Na2LiHgCl5 [Cmc21] by r²SCAN+rVV10 -> conventional cell volume (Z = 4) 807.1 Å³
theta-Al2O3 [C2/m] by CHGNet 0.3.0 (machine-learned potential) -> conventional cell volume (Z = 4) 193.2 Å³
wurtzite lithium bromide by MACE-MPA-0 (machine-learned potential) -> conventional cell volume 104.6 Å³, number of formula units Z 2
Fe2Th2I [P63/mmc, No. 194] by DFT-r2SCAN -> conventional cell volume 263.8 Å³, number of atoms in the cell 10
ReMgH9 [P-6, No. 174] by DFT-r2SCAN -> conventional cell volume (11 atoms) 121.2 Å³
La5SbTe4 [I4/mmm, No. 139] by r²SCAN+rVV10 -> conventional cell volume 678.6 Å³, number of atoms in the cell 20
HgCd3Se4 [Pm, No. 6] by DFT-r2SCAN -> conventional cell volume 233.0 Å³, number of atoms in the cell 8
lead metasilicate [Pm-3m, No. 221] by PBE+D3 -> conventional cell volume 52.28 Å³, number of formula units Z 1
PdMoTiHf [P4mm, No. 99] by DFT-PBEsol -> conventional cell volume 65.69 Å³, number of formula units Z 1
BiAlO3 [R-3] by r²SCAN+rVV10 -> conventional cell volume (hexagonal axes, 30 atoms) 422.4 Å³
BaCu [R-3m] by DFT-PBEsol -> conventional cell volume (hexagonal axes, 12 atoms) 401.8 Å³
TiTa2SiC4 [P3m1, No. 156] by OFR2 -> conventional cell volume (Z = 1) 102.9 Å³, volume per atom 12.86 Å³
PtRhCuAl3 [Pmm2] by HISS -> conventional cell volume (Z = 1) 96.48 Å³
NbCe3O4S3 [Pbam, No. 55] by DFT-r2SCAN -> conventional cell volume (44 atoms) 789.8 Å³
GaRb2BS4 [Fddd, No. 70] by r²SCAN+rVV10 -> conventional cell volume (Z = 8) 1647 Å³, volume per atom 25.73 Å³
VTa2N3 [Pmn21, No. 31] by PET-OMat-S (machine-learned potential) -> conventional cell volume (Z = 2) 122.9 Å³
RhNiMg3O6 [R-3c, No. 167] by PBE+U -> conventional cell volume (hexagonal axes, Z = 6) 744.5 Å³, volume per atom 11.28 Å³
Hf2GeN4 [Pbam] by DFT-r2SCAN -> conventional cell volume 151.9 Å³, number of atoms in the cell 14
vanadium carbide [P63/mmc, No. 194] by DFT-r2SCAN -> conventional cell volume 72.24 Å³, number of atoms in the cell 8, volume per atom 9.030 Å³
LiTaOsGe [F-43m] by DFT-r2SCAN -> conventional cell volume 228.7 Å³, number of formula units Z 4
OsSc6Sb2 [P-62m, No. 189] by DFT-r2SCAN -> conventional cell volume (Z = 1) 201.6 Å³, volume per atom 22.40 Å³
Y2GeSe [R-3m, No. 166] by SOGGA -> conventional cell volume (hexagonal axes) 284.7 Å³, number of formula units Z 3
Pt5IrGeSi5 [Pm, No. 6] by PET-OMat-S (machine-learned potential) -> conventional cell volume 180.0 Å³, number of atoms in the cell 12
PdPt4Fe5 [P4/mmm, No. 123] by PET-OMat-S (machine-learned potential) -> conventional cell volume (10 atoms) 139.5 Å³